the trigonal V5Nb(10-10) surface in P-3m1 (3.7 Å film) was studied in PET-OMat-S (machine-learned potential), where its surface energy equals 2.44 J/m². Within DFT-r2SCAN, orthorhombic Pd5Ba2Si4 in Cmce is found to have a permittivity at 633 nm (ε1) of -1.4 and a permittivity at 633 nm (ε2) of 13. rhombohedral InAuO2 in R-3m was studied in DFT-HSE06, where its computed band gap equals 1.04 eV. monoclinic C11H13N5 in C2/c was studied in DFT-HSE06, where its computed least direct gap equals 3.42 eV and its computed band gap with spin-orbit coupling equals 3.42 eV. orthorhombic Ni3MgLa3 in Cmcm was studied in DFT-r2SCAN, where its nearest neighbours (Ni–Ni) equals 2.57 Å, its nearest neighbours (Mg–Ni) equals 2.69 Å and its nearest neighbours (La–Ni) equals 2.93 Å. triclinic Fe2P2N3Br3 in P1 was studied in rVV10, where its net magnetic moment equals 0.00 μB per atom. the trigonal ZrTe2(0001)/monoclinic BiO2(11-1) interface was studied in r2SCAN+rVV10, where its shortest distance across equals 3.19 Å and its interface dipole equals -0.114 eV. Yb on Cd's site in AgCd2GaS4 in I-42m was studied in DFT-HSE06, where its transition level above valence band (+1/0) equals 1.08 eV and its transition level below conduction band (+1/0) equals 1.02 eV. tetragonal SnGa5Zn in P4/mmm was studied in DFT-r2SCAN, where its permittivity at 633 nm (ε1) equals -47 and its permittivity at 633 nm (ε2) equals 23. A Ca vacancy (V(Ca)) in orthorhombic InCa3P3 in Pnma (site 4c at 0.27 0.25 0.29) was studied in r2SCAN with HSE06 band edges (remark: further charges may be stable), where its transition level above valence band (+2/-1) equals 0.19 eV, its transition level below conduction band (+2/-1) equals 1.48 eV, its transition level above valence band (-1/-2) equals 0.47 eV and its transition level below conduction band (-1/-2) equals 1.21 eV. Within DFT-r2SCAN, trigonal GaRh3Mg2 in P-3m1 is found to have a bulk modulus of 157 GPa. Within DFT-HSE06, monoclinic Zr2FeS4 in Cm is found to have an electronic permittivity of 16.6, a refractive index of 4.07, a birefringence of 1.791, a reflectance below the gap of 0.367 and an electronic polarisability of 27.9 Å³ per formula unit. HfZrTiPd4As4 in Pm was studied in DFT-r2SCAN, where its mean on site force constant (Hf) equals 137 N/m, its mean on site force constant (Zr) equals 157 N/m, its mean on site force constant (Ti) equals 126 N/m, its mean on site force constant (Pd) equals 119 N/m and its mean on site force constant (As) equals 161 N/m. cubic IrSc2Mg in Fm-3m was studied in BLYP (remark: doubtful: it includes the strain energy of another functional's geometry), where its formation energy equals -0.67 eV per atom. orthorhombic BaPbS2O8 in Pmc2_1 was studied in DFT-r2SCAN, where its electron mass (along c) equals 0.75 m_e, its electron mass (along a) equals 0.81 m_e and its electron mass (along b) equals 4.8 m_e. Within DFT-PBEsol, monoclinic ordered In3AsSe0.5S1.5 in C2 is found to have a density of 6.282 g/cm³, a mean distance to the nearest neighbour of 2.773 Å, a lattice constant a of 6.886 Å, a lattice constant b of 11.99 Å, a lattice constant c of 6.874 Å and a β of the conventional cell of 109.2 °. tetragonal Sn2Sc in I4_1/amd was studied in DFT-r2SCAN, where its resistivity at 300 K (a) equals 24 μΩ cm and its resistivity at 300 K (c) equals 66 μΩ cm. Within DFT-HSE06, Tl6AlGaPtO8 in F-43m is found to have a computed band gap of 1.56 eV. monoclinic UFr5Se5 in C2/m was studied in r2SCAN+rVV10, where its sizes of spin moments (with spin-orbit coupling, U) equals 1.26 μB. tetragonal Pd4Ti5P4 in I4/m was studied in DFT-r2SCAN, where its bulk modulus equals 176 GPa. Within DFT-r2SCAN, orthorhombic Sn2InMg in Cmcm is found to have an interband ε2 (3 eV) of 10 and an interband ε2 (5 eV) of 2.2. The Sn–vacancy complex (Sn(Ge)–V(Ge)) in Ge was studied in DFT-HSE06, where its net spin moment (charge -1) equals 1 μB and its net spin moment (charge -2) equals 0 μB. monoclinic Ag3P11 in Cm (at 600 K) was studied in DFT-r2SCAN, where its lattice thermal conductivity equals 1.1 W/(m K), its isotopically pure lattice thermal conductivity equals 1.1 W/(m K), its lattice thermal conductivity in 100 nm grains equals 0.75 W/(m K), its lattice thermal diffusivity equals 0.55 mm²/s, its isochoric heat capacity equals 1.94 MJ/(m³ K) and its heat capacity weighted anharmonic linewidth percent of frequency equals 4.4. tetragonal Mo3SiB2 in I-4m2 was studied in DFT-r2SCAN, where its volume equals 11.5 Å³ per atom. Within r2SCAN+U, orthorhombic CoZnGeO4 in Cmcm is found to have a hole mass (along c) of 5.9 m_e, a hole mass (along b) of 7.2 m_e and a hole mass (along a) of 19 m_e. Within r2SCAN + spin-orbit coupling, holes in PdAu2F6 in P-1 (remark: The undoped crystal's own electrons and holes change the coefficient by 10 μV/K or more up to 10²⁰ per cm³ at 600 K and up to 10²¹ at 900 K, and the second set's often at heavier doping and lower temperature too. Those values, of which some even have their sign reversed, hang on the gap, and on giving electrons and holes the same relaxation time. r2SCAN usually makes a gap too narrow. HSE06 gives these bands a gap of 1.90 eV; The holes are so heavy that they may hop rather than move in bands, which the calculation assumes) is found to have a highest power factor over relaxation time (300 K) of 8.9 ×10¹⁰ W/(m K² s), a highest power factor over relaxation time (600 K) of 9.3 ×10¹⁰ W/(m K² s) and a highest power factor over relaxation time (900 K) of 5.7 ×10¹⁰ W/(m K² s). Within PET-OMat-S (machine-learned potential), tetragonal GaPt2Mg in P4/mmm is found to have a lowest optical phonon at the zone centre (negative if imaginary) of 70.96 cm⁻¹. Within DFT-r2SCAN, GaSbO4 in I41md is found to have a static dielectric constant of 11.9. N-type conduction in trigonal Zr2HfSe6 in P-3m1 was studied in r2SCAN + spin-orbit coupling (remark: The undoped crystal's own electrons and holes change the coefficient by 10 μV/K or more up to 10¹⁹ per cm³ at 600 K and up to 10¹⁹ at 900 K, and the second set's often at heavier doping and lower temperature too. Those values hang on the gap, and on giving electrons and holes the same relaxation time. r2SCAN usually makes a gap too narrow. HSE06 gives these bands a gap of 0.82 eV), where its Seebeck coefficient at 300 K (doping 1e+18 per cm³) equals -569 μV/K, its Seebeck coefficient at 300 K (doping 1e+19 per cm³) equals -372 μV/K, its Seebeck coefficient at 300 K (doping 1e+20 per cm³) equals -184 μV/K and its Seebeck coefficient at 300 K (doping 1e+21 per cm³) equals -60 μV/K. Within r2SCAN with HSE06's shift, amorphous Sb33Te54Se13 (remark: a learned potential made the glass) is found to have a refractive index at 1550 nm of 4.822. Within DFT-r2SCAN, the orthorhombic ScCuSrTe2S(011) surface in Cmcm (Cu termination above Te, from the bulk band edges) is found to have a surface electron affinity of 4.40 eV. tetragonal GaPd2Mg3 in P4/mmm was studied in DFT-r2SCAN, where its plasma frequency equals 7.01 eV, its rms Fermi velocity equals 10.1 ×10⁵ m/s, its resistivity times mean free path equals 10.7 ×10⁻¹⁶ Ω m², its lowest plasma frequency equals 6.55 eV, its highest plasma frequency equals 7.22 eV and its resistivity times mean free path along best axis equals 9.81 ×10⁻¹⁶ Ω m².